Calculations on MoAl3 [C2/m] with r2SCAN yield a ρλ along the worst axis of 969 ×10⁻¹⁶ Ω m².

With r2SCAN, we obtain for IrSrSi$_2$ [Cmcm] a ρλ along the worst axis of 35.1 ×10⁻¹⁶ Ω m².

Calculations on Bi$_3$Pd$_3$La [P6$_3$/m] with r2SCAN+rVV10 yield a ρλ along the worst axis of 29.0 ×10⁻¹⁶ Ω m².

Calculations on Ir$_4$La$_2$Ge$_3$P [P-4m2] with r2SCAN yield a ρλ along the worst axis of 85.4 ×10⁻¹⁶ Ω m².

Calculations on Ta5Ge [Cmmm] with r2SCAN yield a ρλ along the worst axis of 22.0 ×10⁻¹⁶ Ω m².

Calculations on Ag$_2$ScY [P4/mmm] with r2SCAN yield a ρλ along the worst axis of 12.9 ×10⁻¹⁶ Ω m².

Calculations on BaCuBi [P-6m2] with r2SCAN+rVV10 yield a ρλ along the worst axis of 599 ×10⁻¹⁶ Ω m².

Calculations on SnLa$_2$CaN [P4/mmm] with r2SCAN+rVV10 yield a ρλ along the worst axis of 24.4 ×10⁻¹⁶ Ω m².

Calculations on Ag$_5$SrGe$_2$ [Immm] with r2SCAN yield a ρλ along the worst axis of 19.4 ×10⁻¹⁶ Ω m².

With r2SCAN, we obtain for In$_2$CuTi [P4/mmm] a ρλ along the worst axis of 23.7 ×10⁻¹⁶ Ω m².

With r2SCAN, we obtain for Pt$_2$WGe$_3$ [Pmc2$_1$] a ρλ along the worst axis of 51.0 ×10⁻¹⁶ Ω m².

With r2SCAN, we obtain for PtRh$_4$La$_2$As$_3$ [P-4m2] a ρλ along the worst axis of 32.2 ×10⁻¹⁶ Ω m².

With r2SCAN, we obtain for Ga$_2$VTi$_5$ [P-4m2] a ρλ along the worst axis of 23.7 ×10⁻¹⁶ Ω m².

With r2SCAN, we obtain for Ga$_3$MgCa [Cmcm] a ρλ along the worst axis of 40.1 ×10⁻¹⁶ Ω m².

Calculations on Zn$_2$PdZr$_2$ [C2/m] with r2SCAN yield a ρλ along the worst axis of 20.2 ×10⁻¹⁶ Ω m².

Calculations on NiScSb [P6$_3$/mmc] with r2SCAN yield a ρλ along the worst axis of 23.0 ×10⁻¹⁶ Ω m².

With r2SCAN, we obtain for Sc2Ni4Ga3 [Cmce] a ρλ along the worst axis of 17.5 ×10⁻¹⁶ Ω m².

With r2SCAN, we obtain for Ga$_5$NiU [P4/mmm] a ρλ along the worst axis of 33.8 ×10⁻¹⁶ Ω m².

With r2SCAN, we obtain for Pd$_7$YAs$_2$ [I4/mmm] a ρλ along the worst axis of 26.0 ×10⁻¹⁶ Ω m².

Calculations on Ru$_5$CrTi$_6$ [Immm] with r2SCAN yield a ρλ along the worst axis of 15.7 ×10⁻¹⁶ Ω m² and a spin polarization of the current of 17 %.

With r2SCAN, we obtain for Zr$_3$C$_2$Bi [P6$_3$/mmc] a ρλ along the worst axis of 47.9 ×10⁻¹⁶ Ω m².

With r2SCAN, we obtain for Hf2N [Pnnm] a ρλ along the worst axis of 23.3 ×10⁻¹⁶ Ω m².

Calculations on NiFe$_3$Mo$_2$ [P6$_3$/mmc] with r2SCAN yield a ρλ along the worst axis of 19.3 ×10⁻¹⁶ Ω m².

With r2SCAN, we obtain for In$_6$CuSr [P4/mmm] a ρλ along the worst axis of 29.6 ×10⁻¹⁶ Ω m².

Calculations on NbTi$_2$Si [Cmcm] with r2SCAN yield a ρλ along the worst axis of 23.8 ×10⁻¹⁶ Ω m².

Calculations on RhCrO$_4$ [P2$_1$/c] with r2SCAN+U yield a ρλ along the worst axis of 44.9 ×10⁻¹⁶ Ω m² and a spin polarization of the current of 99 %.

With r2SCAN, we obtain for Ni$_2$Mn [C2/m] a ρλ along the worst axis of 13.2 ×10⁻¹⁶ Ω m² and a spin polarization of the current of 62 %.

Calculations on Mg2Ni3Rh [P63/mmc] with r2SCAN yield a ρλ along the worst axis of 36.2 ×10⁻¹⁶ Ω m² and a spin polarization of the current of 14 %.

With r2SCAN, we obtain for Sc2Pt3Sn [P-3m1] a ρλ along the worst axis of 17.7 ×10⁻¹⁶ Ω m².

Calculations on Au$_8$Pt$_4$Ca [I4/mmm] with r2SCAN yield a ρλ along the worst axis of 14.2 ×10⁻¹⁶ Ω m².

With r2SCAN, we obtain for IrCo$_3$ [P6$_3$/mmc] a ρλ along the worst axis of 10.4 ×10⁻¹⁶ Ω m² and a spin polarization of the current of 29 %.

With r2SCAN, we obtain for PbPd$_2$Sr$_2$ [C2/c] a ρλ along the worst axis of 28.5 ×10⁻¹⁶ Ω m².